compound; symmetry; method; energy relative to the Pnma structure [meV/atom]
CsCl-type IrGa; Pm-3m; optB88-vdW; -67.80